We ran Boltzmann equation in r²SCAN+rVV10, with Zn's mass set to 112.4 on Mg4ZnSe5 (I-4) (temperature: 300, mass of: Zn, mass: 112.4) and found that its wave-like tunneling fraction of the lattice thermal conductivity at 300 K from the Boltzmann transport equation in r2SCAN with the mass of one element altered is 0.99 %, its four-phonon scattering fraction for heat-carrying modes at 300 K from the Boltzmann transport equation with r2SCAN and an altered atomic mass for one element is 11.7 %, its phonon MFP at 50% κL accumulation at 300 K from the r2SCAN BTE with the atomic mass of one element modified is 153.7 nm, its a-axis lattice thermal conductivity κ_lat at 300 K with mass substitution on one element (r2SCAN, phonon BTE) is 9.68 W/m-K, its phonon thermal conductivity along the b axis at T = 300 K from r²SCAN Boltzmann transport calculations with the mass of one atomic species modified is 9.68 W/m-K and its c-axis lattice thermal conductivity at 300 K from the Boltzmann transport equation in r2SCAN with the atomic mass of one element altered is 8.99 W/m-K.